Calculated properties

monoclinic C19H12O2S2 (C2/c) was studied in r2SCAN+rVV10, where its energy above the convex hull equals 201 meV/atom, its E_coh equals 5.38 eV/atom and its mass per unit volume equals 1.59 g/cc. trigonal HgMg2Te6Zn3 (P3m1) was studied in SevenNet-l3i5 (machine-learned potential), where its formation energy equals -0.5 eV/atom. MnAu5Bi (P4/mmm) was studied in r²SCAN, where its formation energy equals -0.1 eV/atom. Within AFQMC, Mg2PbS3 (P-3m1) is found to have an E_coh of 3.907 eV/atom. tetragonal Cu4GaMgZn2 (P4/mmm) was studied in HSE06, where its lowest zone-center optical phonon frequency (negative if imaginary) equals 42.39 cm-1. Within r²SCAN, cubic Co7W (Fm-3m) (biaxial ε∥ = -1%, (001) plane) is found to have a magnetic moment per atom of 1.1 μB per atom. tetragonal Mo2Ni2W (I4mm) (-1.6% uniaxial deformation along [001]) was studied in PET-MAD-S 1.6 (machine-learned potential), where its cell volume per atom equals 14 Å³/atom. A K vacancy defect (Vac_K) in orthorhombic CdK2O2 (Pbcn) (in the growth environment that most promotes this defect) was studied in r2SCAN with HSE06 band edges (remark: further charges may be stable), where its formation energy in the 0 charge state with the Fermi level at the valence band maximum equals 1.30 eV and its formation energy in the -1 charge state with the Fermi level at the valence band maximum equals 2.34 eV. triclinic Li2C6H4O8S2·2H2O (P-1) was studied in r2SCAN+rVV10 shifted to the HSE06 gap, where its index of refraction at 589 nm along a principal axis tilted 35° from a equals 1.55, its refractive index for 589 nm light polarised at an angle of 20° to the b-axis equals 1.81 and its 589 nm refractive index for polarization 9° off the c-axis equals 1.83. Within r²SCAN, HoPdAs (Pnma) (remark: metallic, and in good metals electrons carry most of the heat) is found to have a bulk-to-shear modulus ratio of 2.09, a speed of sound (longitudinal) of 4.38 km s⁻¹, a S-wave velocity VS of 2.36 km s⁻¹, a Debye sound velocity vD of 2.64 km s⁻¹, a Debye temperature of 295 K and a κph,min of 0.71 W/m-K. orthorhombic BCNi2 (Amm2) (1/1 superlattice) was studied in SCAN, where its formation energy equals 0.2 eV/atom. rhombohedral Ga2O3Sn (R-3) was studied in r2SCAN+rVV10, where its mass per unit volume equals 4.97 g/cc, its decomposition energy (negative if stable) equals 168 meV/atom and its E_coh equals 4.63 eV/atom.